DFT results

crystal & space group & functional & result \\
\hline
RuAl$_3$ & P-3m1, No. 164 & revTPSS & volume of the conventional unit cell (Z = 1) 60.09 Å³ \\
CuScO2 & C2/m & DFT (r2SCAN) & volume of the unit cell (8 atoms) 102.6 Å³; volume per atom 12.83 Å³ \\
La6In2O & Fm-3m & DFT (r2SCAN) & cell volume V (Z = 4) 1083 Å³ \\
Sr$_2$LaO$_3$ & P-3m1, No. 164 & DFT (r2SCAN) & unit cell volume 102.5 Å³; number of atoms in the cell 6 \\
BaGaSiH & P-3m1, No. 164 & DFT (r2SCAN) & unit cell volume (8 atoms) 167.1 Å³; volume per atom 20.89 Å³ \\
Li$_5$YS$_4$ & Immm, No. 71 & DFT (r2SCAN) & conventional cell volume (Z = 2) 369.6 Å³ \\
Ta$_3$W$_2$Mo & Cmmm, No. 65 & DFT (r2SCAN) & unit cell volume 401.5 Å³; number of formula units Z 4; volume per atom 16.73 Å³ \\
Cu$_2$InAlSe$_4$ & I-4, No. 82 & vdW-DF3-opt2 & cell volume V 370.4 Å³; number of formula units Z 2; volume per atom 23.15 Å³ \\